First-principles data

| Compound | Symmetry | Functional | Result |
|---|---|---|---|
| orthorhombic CuHfSnS3 | Pmma, orthorhombic | r²SCAN+rVV10 | n(Cu 3d) per atom summed over filled states 9.6; barycentre of the filled part of the Cu 3d band referenced to the Fermi energy -3.53 eV; n(Hf 5d) per atom summed over filled states 2.8; n(Sn 5s) per atom summed over filled states 1.8; barycentre of the filled part of the Sn 5s band referenced to the Fermi energy -6.64 eV; n(Sn 5p) per atom summed over filled states 1.9 |
| Ba2Ni4Ga3Ge | P-4m2 | r²SCAN | n(Ba 5p) per atom summed over filled states 5.9; barycentre of the filled part of the Ba 5p band referenced to the Fermi energy -13.27 eV; n(Ni 3d) per atom summed over filled states 8.9; barycentre of the filled part of the Ni 3d band referenced to the Fermi energy -1.68 eV; n(Ga 4s) per atom summed over filled states 1.5; barycentre of the filled part of the Ga 4s band referenced to the Fermi energy -6.28 eV |
| tetragonal CsRb2AuO | P4/mmm, tetragonal | r²SCAN+rVV10 | n(O 2p) per atom summed over filled states 5.4; barycentre of the filled part of the O 2p band referenced to the Fermi energy -0.80 eV |
| hexagonal Mg3Ga3Sn | P63/m, hexagonal | r²SCAN | n(Sn 5p) per atom summed over filled states 3.6; barycentre of the filled part of the Sn 5p band referenced to the Fermi energy -2.89 eV |
| tetragonal La3In2 | P4/mbm, tetragonal | r²SCAN | n(La 5d) per atom summed over filled states 2.0; barycentre of the filled part of the La 5d band referenced to the Fermi energy -1.05 eV; n(La 4f) per atom summed over filled states 0.1; barycentre of the filled part of the La 4f band referenced to the Fermi energy -0.62 eV; n(In 5s) per atom summed over filled states 1.2; barycentre of the filled part of the In 5s band referenced to the Fermi energy -5.16 eV |
| orthorhombic TiNbAuAl | Pmmm, orthorhombic | r²SCAN | n(Al 3p) per atom summed over filled states 2.4; barycentre of the filled part of the Al 3p band referenced to the Fermi energy -3.13 eV |
| LaZrPd4Al2 | P-6m2 | r²SCAN | n(La 5d) per atom summed over filled states 2.0; barycentre of the filled part of the La 5d band referenced to the Fermi energy -2.42 eV; n(La 4f) per atom summed over filled states 0.2; barycentre of the filled part of the La 4f band referenced to the Fermi energy -2.31 eV; n(Zr 4d) per atom summed over filled states 2.8; barycentre of the filled part of the Zr 4d band referenced to the Fermi energy -2.61 eV |
| Zr4CAs2N | P-3m1 | r²SCAN | n(As 4p) per atom summed over filled states 3.8; barycentre of the filled part of the As 4p band referenced to the Fermi energy -2.97 eV; n(N 2p) per atom summed over filled states 4.1; barycentre of the filled part of the N 2p band referenced to the Fermi energy -4.85 eV |
| monoclinic Ba2InIrO6 | C2/m, monoclinic | r²SCAN | n(Ba 5p) per atom summed over filled states 5.9; VBM-referenced center of mass of the occupied Ba 5p partial DOS -11.98 eV; n(In 5s) per atom summed over filled states 0.5; VBM-referenced center of mass of the occupied In 5s partial DOS -6.72 eV; n(In 5p) per atom summed over filled states 0.7; VBM-referenced center of mass of the occupied In 5p partial DOS -4.83 eV |
| Y2Ir3Al9 | C2/c | r²SCAN | n(Y 4d) per atom summed over filled states 2.4; barycentre of the filled part of the Y 4d band referenced to the Fermi energy -2.39 eV; n(Ir 5d) per atom summed over filled states 8.2; barycentre of the filled part of the Ir 5d band referenced to the Fermi energy -3.20 eV; n(Al 3p) per atom summed over filled states 2.1; barycentre of the filled part of the Al 3p band referenced to the Fermi energy -3.58 eV |
| orthorhombic SrLaRh2O6 | Imm2, orthorhombic | r²SCAN | n(La 5d) per atom summed over filled states 1.2; barycentre of the filled part of the La 5d band referenced to the Fermi energy -4.00 eV; n(La 4f) per atom summed over filled states 0.2; barycentre of the filled part of the La 4f band referenced to the Fermi energy -2.92 eV; n(Rh 4d) per atom summed over filled states 7.1; barycentre of the filled part of the Rh 4d band referenced to the Fermi energy -3.14 eV |
| monoclinic Sr3LaCo2O8 | Cm, monoclinic | r²SCAN+U | n(O 2p) per atom summed over filled states 5.1; VBM-referenced center of mass of the occupied O 2p partial DOS -2.31 eV |
| Y3CuGa3Si2 | P-62m | r²SCAN | n(Ga 4p) per atom summed over filled states 2.2; barycentre of the filled part of the Ga 4p band referenced to the Fermi energy -3.50 eV; n(Si 3p) per atom summed over filled states 2.9; barycentre of the filled part of the Si 3p band referenced to the Fermi energy -2.96 eV |
| orthorhombic La2Mg4PdAu | Amm2, orthorhombic | r²SCAN | n(La 5d) per atom summed over filled states 2.7; barycentre of the filled part of the La 5d band referenced to the Fermi energy -1.75 eV; n(La 4f) per atom summed over filled states 0.2; barycentre of the filled part of the La 4f band referenced to the Fermi energy -1.47 eV; n(Pd 4d) per atom summed over filled states 9.5; barycentre of the filled part of the Pd 4d band referenced to the Fermi energy -3.35 eV |
| huntite-type YGa3(BO3)4 | - | r²SCAN | n(Y 4d) per atom summed over filled states 1.0; VBM-referenced center of mass of the occupied Y 4d partial DOS -3.12 eV; n(Ga 4s) per atom summed over filled states 0.5; VBM-referenced center of mass of the occupied Ga 4s partial DOS -6.62 eV; n(Ga 4p) per atom summed over filled states 0.8; VBM-referenced center of mass of the occupied Ga 4p partial DOS -4.47 eV |
| tetragonal Li2HgGeO4 | I-42m, tetragonal | r²SCAN | n(Hg 5d) per atom summed over filled states 9.9; VBM-referenced center of mass of the occupied Hg 5d partial DOS -4.93 eV; n(Ge 4s) per atom summed over filled states 0.5; VBM-referenced center of mass of the occupied Ge 4s partial DOS -6.76 eV; n(Ge 4p) per atom summed over filled states 1.0; VBM-referenced center of mass of the occupied Ge 4p partial DOS -3.80 eV |